MgY₂N (space group P6₃/mmc) was studied in r2SCAN, where its energy above hull equals 112 meV/atom, its cohesive energy equals 4.61 eV/atom, its states at Fermi level equals 0.40 per eV per atom, its unenhanced Sommerfeld coefficient equals 3.76 mJ/(mol K²) and its density equals 4.06 g/cm³. Within r2SCAN, Ga₄Ni₂Zr₃ (space group C2/m) is found to have an energy above hull of 50 meV/atom, a cohesive energy of 4.82 eV/atom, a states at Fermi level of 0.51 per eV per atom, an unenhanced Sommerfeld coefficient of 10.89 mJ/(mol K²) and a density of 7.45 g/cm³. VGe2 (space group Fddd) was studied in r2SCAN, where its energy above hull equals 129 meV/atom, its cohesive energy equals 4.24 eV/atom, its states at Fermi level equals 0.44 per eV per atom, its unenhanced Sommerfeld coefficient equals 3.09 mJ/(mol K²) and its density equals 7.41 g/cm³. Al₂Ni₅ (space group Cccm) was studied in r2SCAN, where its energy above hull equals 105 meV/atom, its cohesive energy equals 4.71 eV/atom, its states at Fermi level equals 0.50 per eV per atom, its unenhanced Sommerfeld coefficient equals 8.19 mJ/(mol K²) and its density equals 7.18 g/cm³. Within r2SCAN, Al₃Ni₁₂Si (space group P4/mmm) is found to have an energy above hull of 2 meV/atom, a cohesive energy of 4.88 eV/atom, a states at Fermi level of 0.60 per eV per atom, an unenhanced Sommerfeld coefficient of 22.7 mJ/(mol K²) and a density of 7.80 g/cm³. TiNiAl2 (space group P4/mmm) was studied in r2SCAN, where its energy above hull equals 97 meV/atom, its cohesive energy equals 4.63 eV/atom, its states at Fermi level equals 0.45 per eV per atom, its unenhanced Sommerfeld coefficient equals 4.24 mJ/(mol K²) and its density equals 4.76 g/cm³. Within r2SCAN, KCm₂F₈ (space group C2/m) is found to have an energy above hull of 0.0 meV/atom, a cohesive energy of 5.15 eV/atom, a states at Fermi level of 0.63 per eV per atom, an unenhanced Sommerfeld coefficient of 1.80 ×10⁻⁴ k_B/K per atom, a density of 6.94 g/cm³ and a net moment of 13 μB per formula unit. Within r2SCAN, In₂ZnPd₃Zr₃ (space group Amm2) is found to have an energy above hull of 4 meV/atom, a cohesive energy of 4.61 eV/atom, a states at Fermi level of 0.36 per eV per atom, an unenhanced Sommerfeld coefficient of 7.65 mJ/(mol K²) and a density of 8.76 g/cm³.